We ran r²SCAN on Ba₂SiS₄ (Pnma, orthorhombic) and found that its net magnetic moment is 0.0 μB/atom. We ran PBEsol on ScPdGa (Pnma) and found that its density of states within about 0.4 eV of the Fermi level is 0.533 states/eV per atom. When ZrSSe/WSi₂N₄ bilayer is calculated with r2SCAN+rVV10, the binding energy is 16.71 meV/Å², the spacing is 3.378 Å and the interface dipole is 0.14 eV. We ran LDA on Zr₂TiSe₃Te₃ (P3m1, trigonal) (remark: doubtful: it includes the strain energy of another functional's geometry) and found that its formation energy is -1.0 eV/atom. When CsCuCl₃ (C2/c, monoclinic) is calculated with r2SCAN+U+rVV10, the net magnetic moment is 0.0 μB/atom. We ran MACE-MPA-0 (machine-learned potential) on MgTi₂Zn (P4mm, tetragonal) (remark: doubtful: it relaxed to a cell whose proportions differ from the given one's by over 8%) and found that its formation energy is -0.1 eV/atom. When RhPt2Cu (Cmmm) is calculated with r²SCAN, the elastic constant (C44) is 127 GPa, the elastic constant (C55) is 71.0 GPa and the elastic constant (C66) is 122 GPa. When tetragonal AgAlSe₂(101)/chalcopyrite MgGeAs₂(101), lattice match 2 is calculated with HSE06 (remark: this method missed its lab check), the valence offset (film less substrate) is -0.82 eV and the conduction offset (film less substrate) is -0.04 eV. We ran r2SCAN shifted to the HSE06 gap on LiAmW₂O₈ (P2/c, monoclinic) and found that its refractive index at long wavelengths is 2.04, its electronic permittivity is 4.16, its refractive index at 589 nm is 2.09, its birefringence at long wavelengths is 0.117, its birefringence at 589 nm is 0.136 and its Abbe number is 21. When MoB2O6 (Pmn21) is calculated with r²SCAN, the calculated band gap is 3.4 eV. When LaNi2Si2 (I4/mmm) is calculated with r²SCAN, the resistivity rise at 300 K is 0.36 % per K, the resistivity at 77 K is 4.4 μΩ cm, the resistivity of 8nm wire along best of three axes at 300 K is 27 μΩ cm, the current weighted mean free path at 300 K is 5.2 nm, the Drude lifetime at 300 K is 8.5 fs and the electronic thermal conductivity by Wiedemann Franz at 300 K is 28 W/(m K). We ran HSE06 on substitutional S on the O site in melt-quenched amorphous Y₀.₄O₀.₆ (mean of the individual site values) (remark: this method missed its lab check; a learned potential made the glass; only 1 of 5 sites gave a value) and found that its vertical level above valence band (charge -1 to 0) is 3.62 eV and its vertical level below conduction band (charge -1 to 0) is 1.53 eV. When Zn substituting for Si (site 3 of 5) in 15R-SiC (R3m) (1 in 35) is calculated with r²SCAN, the net spin moment of the cell is 2 μB and the largest spin moment on one atom is 0.317 μB. We ran r2SCAN+rVV10 on SrTa₃Se₆ (P6₃/mcm, hexagonal) and found that its mean Bader charge (Sr) is 1.53 e, its mean Bader charge (Ta) is 1.52 e and its mean Bader charge (Se) is -1.01 e. When TaSbF₁₀ (P1̄, triclinic) is calculated with r2SCAN+rVV10 shifted to the HSE06 gap, the onset of direct absorption at 1 per μm is 7.63 eV, the calculated onset above band gap is 0.20 eV, the onset of direct absorption at 10 per μm is 8.01 eV, the direct absorption at 589 nm is 0.00 per μm and the efficiency of an ideal solar cell 0.5 μm thick by direct absorption is 0.0 %. We ran r2SCAN shifted to the HSE06 gap on SmBS₃ (Pna2₁, orthorhombic) and found that its refractive index at long wavelengths is 2.47, its electronic permittivity is 6.10, its refractive index at 589 nm is 2.60, its birefringence at long wavelengths is 0.097, its birefringence at 589 nm is 0.113 and its Abbe number is 14. When Na2CaPuO4 (P2/m) is calculated with r2SCAN+U, the net magnetic moment is 0.0 μB/atom. We ran r²SCAN on AcCrOTe₂ (C2/m, monoclinic) and found that its calculated band gap with spin-orbit coupling is 0.00 eV. When Sm3OSF5 (Pm) is calculated with r²SCAN, the electron mass (along b) is 0.37 m_e, the electron mass (along a) is 1.1 m_e and the electron mass (normal to the ab plane) is 1.2 m_e. When elpasolite Cs₂NaYCl₆ (110) (outermost layer a half-occupied layer of Cl, subsurface Cs₂NaYCl₂, from the bulk band edges) is calculated with r2SCAN+rVV10, the surface electron affinity is 2.1 eV. When Zn₁₂Bi (I4/mmm, tetragonal) is calculated with r²SCAN, the field gradient Vzz (Bi) is -6.64 ×10²¹ V/m², the field gradient's asymmetry (Bi) is 0.00, the quadrupole coupling size (Bi) is 67.7 MHz and the highest NQR line (Bi) is 11.3 MHz. In experiments on CdS (F-43m), the band gap is 2.42 eV (sphalerite, 298 K). When zinc-blende CdS is calculated with WC, the calculated band gap is 0.9 eV. We ran r2SCAN with spin–orbit coupling on electrons in Ga₂Se₂S (Cc, monoclinic) and found that its Seebeck coefficient at 600 K (doping 1e+18 per cm³) is -398 μV/K, its Seebeck coefficient at 600 K (doping 1e+19 per cm³) is -209 μV/K and its Seebeck coefficient at 600 K (doping 1e+20 per cm³) is -74 μV/K. When Ti₅O (311) (C2/c, monoclinic) is calculated with r²SCAN, the surface energy is 2.1 J/m2. When a neutral O interstitial in TiSi (Cmcm) (24-atom cell, Ti-rich) is calculated with HSE06 (remark: doubtful: it includes the strain energy of another functional's geometry), the formation energy is -1.2 eV. When Co2NiPd6 (Fmmm) is calculated with r²SCAN, the electrons per atom (filled shells, Co 3d) is 7.6, the band centre from the Fermi level (filled shells, Co 3d) is -2.76 eV, the electrons per atom (filled shells, Ni 3d) is 8.7, the band centre from the Fermi level (filled shells, Ni 3d) is -2.01 eV, the electrons per atom (filled shells, Pd 4d) is 9.3 and the band centre from the Fermi level (filled shells, Pd 4d) is -2.90 eV. When Ni₃O₄ (Fd3̄m, cubic) is calculated with r2SCAN+U, the interband ε2 (3 eV) is 2.4 and the interband ε2 (5 eV) is 3.8. We ran r2SCAN+rVV10 on melt-quenched amorphous Si₀.₇₃La₀.₁₂Al₀.₁B₀.₀₅O₁.₈₆₅ (remark: a learned potential made the glass) and found that its density is 2.793 g/cm³, its Young's modulus is 64.650 GPa, its mean coordination of the cations is 4.234, its mean bond length is 1.788 Å and its formation energy is -3.067 eV/atom. We ran r²SCAN on La₂MgRh₄Bi₃ (P4̄m2, tetragonal) and found that its volume is 23 Å³/atom. We ran r²SCAN on BaPdGe2 (Cmcm) and found that its density is 6.86 g/cm³, its energy above competing phases is 37 meV/atom, its cohesive energy is 4.12 eV/atom and its states at Fermi level is 0.57 per eV per atom. When nevskite (BiSe) (P-3m1) (+3% shear strain between [11-20] and [0001]) is calculated with vdW-DF3-opt2, the energy relative to the unstrained cell is 2.266 meV/atom and the shear stress is 0.811 GPa. We ran r2SCAN+U on MgMn2F6 (P42/mnm) and found that its mean electron effective mass is 0.55 m_e.